DFT results

[r2SCAN+U+rVV10] FeAuBr₄ [P4̄2c, tetragonal]: electric field gradient (EFG) Vzz at iron nuclei = -3.39 ×10²¹ V/m², iron electric field gradient (EFG) asymmetry parameter = 0.01, electric field gradient (EFG) Vzz at bromine nuclei = -23.0 ×10²¹ V/m², bromine electric field gradient (EFG) asymmetry parameter = 0.66, unsigned quadrupole coupling constant (QCC) of Br = 172 MHz, highest-frequency Br NQR line = 91.8 MHz
[DFT-r2SCAN] La4O4Se2S [Amm2]: electric field gradient (EFG) Vzz at selenium nuclei = 51.9 ×10²¹ V/m², selenium electric field gradient (EFG) asymmetry parameter = 0.02, electric field gradient (EFG) Vzz at sulfur nuclei = 3.43 ×10²¹ V/m², sulfur electric field gradient (EFG) asymmetry parameter = 0.66, unsigned quadrupole coupling constant (QCC) of S = 5.75 MHz, highest-frequency S NQR line = 3.08 MHz
[DFT-r2SCAN] Ba₅Al₅Pb [P6̄m2, hexagonal]: electric field gradient (EFG) Vzz at lead nuclei = 8.10 ×10²¹ V/m², lead electric field gradient (EFG) asymmetry parameter = 0.00
[DFT-r2SCAN] Tb₂OS₂ [P2₁/c, monoclinic]: electric field gradient (EFG) Vzz at oxygen nuclei = -1.08 ×10²¹ V/m², oxygen electric field gradient (EFG) asymmetry parameter = 0.39, unsigned quadrupole coupling constant (QCC) of O = 0.670 MHz, highest-frequency O NQR line = 0.195 MHz
[DFT-r2SCAN] Co2Rh2IrPt2 [C2/m]: electric field gradient (EFG) Vzz at cobalt nuclei = 3.02 ×10²¹ V/m², cobalt electric field gradient (EFG) asymmetry parameter = 0.82, unsigned quadrupole coupling constant (QCC) of Co = 30.7 MHz, highest-frequency Co NQR line = 6.11 MHz, electric field gradient (EFG) Vzz at rhodium nuclei = -0.51 ×10²¹ V/m²
[DFT-r2SCAN] TiRh₂Sn₂ [Pmmn, orthorhombic]: electric field gradient (EFG) Vzz at titanium nuclei = -3.99 ×10²¹ V/m², titanium electric field gradient (EFG) asymmetry parameter = 0.79, unsigned quadrupole coupling constant (QCC) of Ti = 23.8 MHz, highest-frequency Ti NQR line = 4.77 MHz
[r2SCAN+U+rVV10] CsTlWBr6 [P-31c]: electric field gradient (EFG) Vzz at cesium nuclei = 2.51 ×10²¹ V/m², cesium electric field gradient (EFG) asymmetry parameter = 0.00, unsigned quadrupole coupling constant (QCC) of Cs = 0.208 MHz, highest-frequency Cs NQR line = 0.045 MHz, electric field gradient (EFG) Vzz at thallium nuclei = 7.68 ×10²¹ V/m², thallium electric field gradient (EFG) asymmetry parameter = 0.00
[DFT-r2SCAN] Ba₂Sr₅Ca [Pbam, orthorhombic]: electric field gradient (EFG) Vzz at barium nuclei = 1.83 ×10²¹ V/m², barium electric field gradient (EFG) asymmetry parameter = 0.48, unsigned quadrupole coupling constant (QCC) of Ba = 10.4 MHz, highest-frequency Ba NQR line = 5.42 MHz, electric field gradient (EFG) Vzz at calcium nuclei = -0.64 ×10²¹ V/m², calcium electric field gradient (EFG) asymmetry parameter = 0.52
[DFT-r2SCAN] LiMg₂ScSe₄ [P2/m, monoclinic]: electric field gradient (EFG) Vzz at lithium nuclei = 0.014 ×10²¹ V/m², lithium electric field gradient (EFG) asymmetry parameter = 0.31, unsigned quadrupole coupling constant (QCC) of Li = 0.014 MHz, highest-frequency Li NQR line = 0.007 MHz, electric field gradient (EFG) Vzz at scandium nuclei = -1.54 ×10²¹ V/m², scandium electric field gradient (EFG) asymmetry parameter = 0.05
[r2SCAN+rVV10] Ta₆O₁₃(TeO₃)₂ [P6₃/m, hexagonal]: electric field gradient (EFG) Vzz at tantalum nuclei = 29.2 ×10²¹ V/m², tantalum electric field gradient (EFG) asymmetry parameter = 0.62, unsigned quadrupole coupling constant (QCC) of Ta = 2241 MHz, highest-frequency Ta NQR line = 460 MHz, electric field gradient (EFG) Vzz at tellurium nuclei = -47.9 ×10²¹ V/m², tellurium electric field gradient (EFG) asymmetry parameter = 0.00
[r2SCAN+rVV10] ZrTeS [P3m1, trigonal]: electric field gradient (EFG) Vzz at sulfur nuclei = 0.76 ×10²¹ V/m², sulfur electric field gradient (EFG) asymmetry parameter = 0.00, unsigned quadrupole coupling constant (QCC) of S = 1.28 MHz, highest-frequency S NQR line = 0.641 MHz
[DFT-r2SCAN] YMg₂Cu₉ [P6₃/mmc, hexagonal]: electric field gradient (EFG) Vzz at yttrium nuclei = 5.65 ×10²¹ V/m², yttrium electric field gradient (EFG) asymmetry parameter = 0.00, electric field gradient (EFG) Vzz at magnesium nuclei = 0.02 ×10²¹ V/m²
[DFT-r2SCAN] AgBiW2O8 [C2/m]: electric field gradient (EFG) Vzz at silver nuclei = -10.7 ×10²¹ V/m², silver electric field gradient (EFG) asymmetry parameter = 0.17, electric field gradient (EFG) Vzz at bismuth nuclei = 6.54 ×10²¹ V/m², bismuth electric field gradient (EFG) asymmetry parameter = 0.98, unsigned quadrupole coupling constant (QCC) of Bi = 66.7 MHz, highest-frequency Bi NQR line = 10.2 MHz
[DFT-r2SCAN] VCo4Al5 [P4/mmm]: electric field gradient (EFG) Vzz at vanadium nuclei = 0.14 ×10²¹ V/m², vanadium electric field gradient (EFG) asymmetry parameter = 0.00, unsigned quadrupole coupling constant (QCC) of V = 0.174 MHz, highest-frequency V NQR line = 0.037 MHz
[r2SCAN+U] CsPuVCl₆ [P312, trigonal]: electric field gradient (EFG) Vzz at cesium nuclei = -5.99 ×10²¹ V/m², cesium electric field gradient (EFG) asymmetry parameter = 0.08, unsigned quadrupole coupling constant (QCC) of Cs = 0.497 MHz, highest-frequency Cs NQR line = 0.106 MHz, electric field gradient (EFG) Vzz at vanadium nuclei = -0.182 ×10²¹ V/m², vanadium electric field gradient (EFG) asymmetry parameter = 0.65
[DFT-r2SCAN] Ca2TiRh5Si2 [P4/mbm]: electric field gradient (EFG) Vzz at calcium nuclei = 2.92 ×10²¹ V/m², calcium electric field gradient (EFG) asymmetry parameter = 0.61, unsigned quadrupole coupling constant (QCC) of Ca = 2.88 MHz, highest-frequency Ca NQR line = 0.594 MHz, electric field gradient (EFG) Vzz at titanium nuclei = -0.71 ×10²¹ V/m², titanium electric field gradient (EFG) asymmetry parameter = 0.00
[DFT-r2SCAN] CaBi₃O₇ [Pnma, orthorhombic]: electric field gradient (EFG) Vzz at calcium nuclei = 2.19 ×10²¹ V/m², calcium electric field gradient (EFG) asymmetry parameter = 0.56, unsigned quadrupole coupling constant (QCC) of Ca = 2.16 MHz, highest-frequency Ca NQR line = 0.448 MHz
[DFT-r2SCAN] HfPdIn [P6̄2c, hexagonal]: electric field gradient (EFG) Vzz at hafnium nuclei = 11.7 ×10²¹ V/m², hafnium electric field gradient (EFG) asymmetry parameter = 0.47, unsigned quadrupole coupling constant (QCC) of Hf = 957 MHz, highest-frequency Hf NQR line = 200 MHz, electric field gradient (EFG) Vzz at indium nuclei = 6.56 ×10²¹ V/m², indium electric field gradient (EFG) asymmetry parameter = 0.68
[r2SCAN+rVV10] C₁₂H₈O₂S [P2₁, monoclinic]: electric field gradient (EFG) Vzz at sulfur nuclei = 15.7 ×10²¹ V/m², sulfur electric field gradient (EFG) asymmetry parameter = 0.41, unsigned quadrupole coupling constant (QCC) of S = 26.4 MHz, highest-frequency S NQR line = 13.6 MHz
[r2SCAN+rVV10] La₃CoBi [I4/mcm, tetragonal]: electric field gradient (EFG) Vzz at cobalt nuclei = -9.87 ×10²¹ V/m², cobalt electric field gradient (EFG) asymmetry parameter = 0.80, unsigned quadrupole coupling constant (QCC) of Co = 100 MHz, highest-frequency Co NQR line = 20.0 MHz, electric field gradient (EFG) Vzz at bismuth nuclei = -2.51 ×10²¹ V/m², bismuth electric field gradient (EFG) asymmetry parameter = 0.00
[DFT-r2SCAN] CoPt₆Ga [P4/mmm, tetragonal]: electric field gradient (EFG) Vzz at cobalt nuclei = -3.92 ×10²¹ V/m², cobalt electric field gradient (EFG) asymmetry parameter = 0.00, unsigned quadrupole coupling constant (QCC) of Co = 39.8 MHz, highest-frequency Co NQR line = 8.53 MHz, gallium electric field gradient (EFG) asymmetry parameter = 0.00
[DFT-r2SCAN] FeNi₆Pd [P6̄m2, hexagonal]: electric field gradient (EFG) Vzz at iron nuclei = 0.12 ×10²¹ V/m², iron electric field gradient (EFG) asymmetry parameter = 0.00
[DFT-r2SCAN] BaTa₂F₁₂ [P1, triclinic]: electric field gradient (EFG) Vzz at barium nuclei = 4.58 ×10²¹ V/m², barium electric field gradient (EFG) asymmetry parameter = 0.18, unsigned quadrupole coupling constant (QCC) of Ba = 26.2 MHz, highest-frequency Ba NQR line = 13.2 MHz
[DFT-r2SCAN] Mn₂Rh₅ZnB₂ [P4/mbm, tetragonal]: electric field gradient (EFG) Vzz at manganese nuclei = -1.64 ×10²¹ V/m², manganese electric field gradient (EFG) asymmetry parameter = 0.45, unsigned quadrupole coupling constant (QCC) of Mn = 13.1 MHz, highest-frequency Mn NQR line = 3.80 MHz, electric field gradient (EFG) Vzz at zinc nuclei = 0.04 ×10²¹ V/m², electric field gradient (EFG) Vzz at boron nuclei = 0.43 ×10²¹ V/m²
[DFT-r2SCAN] V₂Mo₄Ga₃C₃ [C2/c, monoclinic]: electric field gradient (EFG) Vzz at vanadium nuclei = 1.16 ×10²¹ V/m², vanadium electric field gradient (EFG) asymmetry parameter = 0.08, unsigned quadrupole coupling constant (QCC) of V = 1.46 MHz, highest-frequency V NQR line = 0.313 MHz
[DFT-r2SCAN] Ti₅VMn₄ [P4/mmm, tetragonal]: electric field gradient (EFG) Vzz at vanadium nuclei = 2.30 ×10²¹ V/m², vanadium electric field gradient (EFG) asymmetry parameter = 0.00, unsigned quadrupole coupling constant (QCC) of V = 2.90 MHz, highest-frequency V NQR line = 0.621 MHz
[DFT-r2SCAN] AgNiSbS3 [P212121]: electric field gradient (EFG) Vzz at silver nuclei = 5.15 ×10²¹ V/m², silver electric field gradient (EFG) asymmetry parameter = 0.46, electric field gradient (EFG) Vzz at nickel nuclei = -11.6 ×10²¹ V/m², nickel electric field gradient (EFG) asymmetry parameter = 0.31, unsigned quadrupole coupling constant (QCC) of Ni = 45.3 MHz, highest-frequency Ni NQR line = 23.0 MHz
[DFT-r2SCAN] Zr2TiNi4As4 [Pm]: electric field gradient (EFG) Vzz at titanium nuclei = -3.57 ×10²¹ V/m², titanium electric field gradient (EFG) asymmetry parameter = 0.94, unsigned quadrupole coupling constant (QCC) of Ti = 21.3 MHz, highest-frequency Ti NQR line = 4.13 MHz
[DFT-r2SCAN] Pr2Fe17C3 [R-3m]: electric field gradient (EFG) Vzz at carbon nuclei = 0.95 ×10²¹ V/m², carbon electric field gradient (EFG) asymmetry parameter = 0.04
[DFT-r2SCAN] Ba₄PtAu [P4/mmm, tetragonal]: electric field gradient (EFG) Vzz at barium nuclei = -0.94 ×10²¹ V/m², barium electric field gradient (EFG) asymmetry parameter = 1, unsigned quadrupole coupling constant (QCC) of Ba = 5.35 MHz, highest-frequency Ba NQR line = 3.09 MHz
[DFT-r2SCAN] Mg₁₆Al₁₂Sn [Cm, monoclinic]: electric field gradient (EFG) Vzz at tin nuclei = 6.02 ×10²¹ V/m², tin electric field gradient (EFG) asymmetry parameter = 0.38
[DFT-r2SCAN] Ba₂TlPb [P2₁/m, monoclinic]: electric field gradient (EFG) Vzz at thallium nuclei = -8.22 ×10²¹ V/m², thallium electric field gradient (EFG) asymmetry parameter = 0.96, electric field gradient (EFG) Vzz at lead nuclei = -27.8 ×10²¹ V/m², lead electric field gradient (EFG) asymmetry parameter = 0.61